DFT results

r2SCAN run on Ni4CrSe8 in F-43m (remark: not the ground state; doubtful: the cells may be in different spin or electronic states, so their differences needn't come from the stated change) finished: conventional cell volume = 1037 Å³, number of atoms in the cell = 52
HSEsol run on CoPd2Pt in Pmm2 finished: conventional cell volume = 56.47 Å³, number of formula units Z = 1, volume per atom = 14.12 Å³
PET-OMat-S+D3(BJ) (machine-learned potential) run on bismuth(III) telluride (Bi2Te3) in R-3m finished: conventional cell volume (hexagonal axes) = 507.7 Å³, number of formula units Z = 3, volume per atom = 33.85 Å³
HSE06 run on HgRb2Se in Fm-3m finished: conventional cell volume = 582.9 Å³, number of formula units Z = 4
SevenNet-l3i5 (machine-learned potential) run on AgAlS4Sn in I-4 finished: conventional cell volume = 349.0 Å³, number of formula units Z = 2
Stillinger-Weber (force field) run on Cd5S2Se2Te2Zn in Cm finished: conventional cell volume = 663.4 Å³, number of formula units Z = 2
PBEsol run on C2HfZr in P4/mmm finished: conventional cell volume = 49.98 Å³, number of formula units Z = 1, volume per atom = 12.49 Å³
SevenNet-l3i5 (machine-learned potential) run on Au2LaO4Sc in C2/m finished: conventional cell volume = 271.1 Å³, number of atoms in the cell = 16
OFR2 run on lithium peroxide (LiO) in P-6m2 finished: conventional cell volume (4 atoms) = 32.53 Å³
r²SCAN+rVV10 run on Mo2O7Zr in P-1 finished: conventional cell volume = 479.6 Å³, number of formula units Z = 4
r2SCAN run on Os5SiSn2 in I4/mmm finished: conventional cell volume = 246.6 Å³, number of formula units Z = 2, volume per atom = 15.41 Å³
rigid-ion Morse (force field) run on zinc metasilicate (ZnSiO3) in C2/m (remark: doubtful: it relaxed to a cell whose proportions differ from the given one's by over 8%) finished: conventional cell volume = 215.8 Å³, number of formula units Z = 4